DFT results

With r2SCAN+rVV10, we obtain for C$_{24}$H$_{10}$F$_{10}$Hg (P$\bar{1}$, no. 2) a cell volume V (45 atoms) of 483.3 Å³.

With r2SCAN+rVV10, we obtain for Li$_2$CdSnS$_4$ (Pmn2$_1$, no. 31) a volume of the conventional unit cell (16 atoms) of 359.0 Å³.

Calculations on HfWCo$_2$Si$_2$ (Pmc2$_1$, no. 26) with PBE yield a unit cell volume of 161.3 Å³, a number of formula units Z of 2 and a volume per atom of 13.44 Å³.

With r2SCAN-L, we obtain for Hf$_2$CN (I4$_1$/amd, no. 141) a volume of the unit cell (Z = 4) of 192.3 Å³ and a volume per atom of 12.02 Å³.

Calculations on MgHg2 (P6222) with r2SCAN yield a unit cell volume (9 atoms) of 197.5 Å³.

Calculations on AgYF$_4$ (P4/mmm, no. 123) with HSE06 yield a unit cell volume (6 atoms) of 86.92 Å³.

Calculations on PtHg$_2$ (P4/mmm, no. 123) with vdW-DF-cx yield a conventional cell volume of 65.94 Å³, a number of formula units Z of 1 and a volume per atom of 21.98 Å³.

Calculations on Rb2NbCl6 (Fm-3m) with r2SCAN yield a cell volume V (36 atoms) of 1021 Å³ and a volume per atom of 28.36 Å³.

Calculations on Y6Co2In (Immm) with r2SCAN+rVV10 yield a unit cell volume (Z = 4) of 916.9 Å³.

Calculations on Mn2CoFe (P4/mmm) with LDA yield a volume of the conventional unit cell (4 atoms) of 41.87 Å³.

With r2SCAN+rVV10, we obtain for Nb2SSeTe2 (P3m1) a unit cell volume of 291.6 Å³, a number of formula units Z of 2 and a volume per atom of 24.30 Å³.

With rSCAN, we obtain for YScTa$_2$O$_8$ (P2, no. 3) a volume of the conventional unit cell (12 atoms) of 146.2 Å³ and a volume per atom of 12.18 Å³.